Calculations on Sc2Co2Sn (Cmmm) with r²SCAN yield a magnitude of the Co quadrupole coupling constant of 23.6 MHz, a highest pure quadrupole resonance frequency of cobalt of 4.75 MHz, a V$_{zz}$ at the Sn nucleus of -17.8 ×10²¹ V/m² and an EFG asymmetry (Sn) of 0.30.